Simulation summary

CaLaFeTiO6 (Pc) was studied in r²SCAN+U, where its vibrational free energy (50 K) equals 61 meV/atom, its vibrational free energy (100 K) equals 59 meV/atom, its vibrational free energy (200 K) equals 50 meV/atom, its vibrational free energy (298 K) equals 33 meV/atom, its vibrational free energy (600 K) equals -56 meV/atom and its vibrational free energy (1000 K) equals -231 meV/atom.
CaCrF6 (R-3) was studied in r²SCAN+U, where its vibrational free energy (50 K) equals 54 meV/atom, its vibrational free energy (100 K) equals 51 meV/atom, its vibrational free energy (200 K) equals 38 meV/atom, its vibrational free energy (298 K) equals 17 meV/atom, its vibrational free energy (600 K) equals -88 meV/atom and its vibrational free energy (1000 K) equals -283 meV/atom.
Within r²SCAN+U, Ba3NiTa2O9 (P-3m1) is found to have a vibrational free energy (50 K) of 57 meV/atom, a vibrational free energy (100 K) of 54 meV/atom, a vibrational free energy (200 K) of 43 meV/atom, a vibrational free energy (298 K) of 22 meV/atom, a vibrational free energy (600 K) of -77 meV/atom and a vibrational free energy (1000 K) of -266 meV/atom.
Within DFT (r2SCAN), Fe8Co (I4/mmm) is found to have a vibrational free energy (50 K) of 41 meV/atom, a vibrational free energy (100 K) of 40 meV/atom, a vibrational free energy (200 K) of 28 meV/atom, a vibrational free energy (298 K) of 6 meV/atom, a vibrational free energy (600 K) of -103 meV/atom and a vibrational free energy (1000 K) of -305 meV/atom.
AuSb2H4F16 (P-1) was studied in r²SCAN+rVV10, where its vibrational free energy (50 K) equals 92 meV/atom, its vibrational free energy (100 K) equals 89 meV/atom, its vibrational free energy (200 K) equals 76 meV/atom, its vibrational free energy (298 K) equals 55 meV/atom, its vibrational free energy (600 K) equals -42 meV/atom and its vibrational free energy (1000 K) equals -222 meV/atom.
Within DFT (r2SCAN), Ca2LaNbO6 (Pc) is found to have a vibrational free energy (50 K) of 58 meV/atom, a vibrational free energy (100 K) of 56 meV/atom, a vibrational free energy (200 K) of 46 meV/atom, a vibrational free energy (298 K) of 27 meV/atom, a vibrational free energy (600 K) of -68 meV/atom and a vibrational free energy (1000 K) of -250 meV/atom.
InPSeS3 (P1) was studied in r²SCAN+rVV10, where its vibrational free energy (50 K) equals 43 meV/atom, its vibrational free energy (100 K) equals 38 meV/atom, its vibrational free energy (200 K) equals 21 meV/atom, its vibrational free energy (298 K) equals -7 meV/atom, its vibrational free energy (600 K) equals -131 meV/atom and its vibrational free energy (1000 K) equals -354 meV/atom.
MgMnTeO6 (P312) was studied in r²SCAN+U, where its vibrational free energy (50 K) equals 79 meV/atom, its vibrational free energy (100 K) equals 78 meV/atom, its vibrational free energy (200 K) equals 73 meV/atom, its vibrational free energy (298 K) equals 61 meV/atom, its vibrational free energy (600 K) equals -10 meV/atom and its vibrational free energy (1000 K) equals -156 meV/atom.
Mg2ZnBi2 (Ibam) was studied in r²SCAN+rVV10, where its vibrational free energy (50 K) equals 20 meV/atom, its vibrational free energy (100 K) equals 13 meV/atom, its vibrational free energy (200 K) equals -16 meV/atom, its vibrational free energy (298 K) equals -56 meV/atom, its vibrational free energy (600 K) equals -223 meV/atom and its vibrational free energy (1000 K) equals -505 meV/atom.
Within DFT (r2SCAN), Rb2Ti(IO3)6 (R-3) is found to have a vibrational free energy (50 K) of 60 meV/atom, a vibrational free energy (100 K) of 57 meV/atom, a vibrational free energy (200 K) of 43 meV/atom, a vibrational free energy (298 K) of 21 meV/atom, a vibrational free energy (600 K) of -83 meV/atom and a vibrational free energy (1000 K) of -278 meV/atom.
Within r²SCAN+U, Bi3CoO7 (Ama2) is found to have a vibrational free energy (50 K) of 56 meV/atom, a vibrational free energy (100 K) of 54 meV/atom, a vibrational free energy (200 K) of 42 meV/atom, a vibrational free energy (298 K) of 22 meV/atom, a vibrational free energy (600 K) of -77 meV/atom and a vibrational free energy (1000 K) of -266 meV/atom.
Ag2CdGeTe4 (I-4) was studied in r²SCAN+rVV10, where its vibrational free energy (50 K) equals 18 meV/atom, its vibrational free energy (100 K) equals 9 meV/atom, its vibrational free energy (200 K) equals -23 meV/atom, its vibrational free energy (298 K) equals -66 meV/atom, its vibrational free energy (600 K) equals -243 meV/atom and its vibrational free energy (1000 K) equals -538 meV/atom.
Within DFT (r2SCAN), D03 FeCo3 is found to have a vibrational free energy (50 K) of 39 meV/atom, a vibrational free energy (100 K) of 38 meV/atom, a vibrational free energy (200 K) of 25 meV/atom, a vibrational free energy (298 K) of 2 meV/atom, a vibrational free energy (600 K) of -109 meV/atom and a vibrational free energy (1000 K) of -316 meV/atom.
Within r²SCAN+rVV10, Pd3V2S8 (P-3m1) is found to have a vibrational free energy (50 K) of 45 meV/atom, a vibrational free energy (100 K) of 41 meV/atom, a vibrational free energy (200 K) of 25 meV/atom, a vibrational free energy (298 K) of 0.0 meV/atom, a vibrational free energy (600 K) of -118 meV/atom and a vibrational free energy (1000 K) of -332 meV/atom.
Ba3Zr2VO9 (C2/m) was studied in r²SCAN+U, where its vibrational free energy (50 K) equals 55 meV/atom, its vibrational free energy (100 K) equals 53 meV/atom, its vibrational free energy (200 K) equals 41 meV/atom, its vibrational free energy (298 K) equals 21 meV/atom, its vibrational free energy (600 K) equals -79 meV/atom and its vibrational free energy (1000 K) equals -268 meV/atom.
Within r²SCAN+U, Mg2Co3O8 (P-1) is found to have a vibrational free energy (50 K) of 81 meV/atom, a vibrational free energy (100 K) of 80 meV/atom, a vibrational free energy (200 K) of 75 meV/atom, a vibrational free energy (298 K) of 65 meV/atom, a vibrational free energy (600 K) of -1 meV/atom and a vibrational free energy (1000 K) of -143 meV/atom.